Q: What does Boltzmann equation in r2SCAN+U give for NiAsO3 (P21/c) (temperature: 300) (remark: without scattering by spins)?
A: The mean lattice thermal conductivity at 300 K by the Boltzmann equation in r2SCAN+U is 1.11 W/(m K), the lattice thermal conductivity in its worst direction at 300 K by the Boltzmann equation in r2SCAN+U is 0.84 W/(m K) and the ratio of the best direction's lattice thermal conductivity to the worst's at 300 K by the Boltzmann equation in r2SCAN+U is 1.61.

Q: What does Boltzmann equation in r2SCAN+U give for In₂Ni₂O₇ (#227) (temperature: 300, grain: 50)?
A: The mean lattice thermal conductivity at 300 K by the Boltzmann equation in r2SCAN+U is 7.41 W/(m K), the lattice thermal conductivity in its worst direction at 300 K by the Boltzmann equation in r2SCAN+U is 7.41 W/(m K), the ratio of the best direction's lattice thermal conductivity to the worst's at 300 K by the Boltzmann equation in r2SCAN+U is 1.00, the mean width of the phonons, as a share of their frequency, at 300 K by the Boltzmann equation in r2SCAN+U is 2.08 %, the share of the lattice thermal conductivity that is tunnelling between modes at 300 K by the Boltzmann equation in r2SCAN+U is 9.83 % and the mean lattice thermal conductivity in r2SCAN+U at 300 K in grains of 50 nm is 3.9 W/(m K).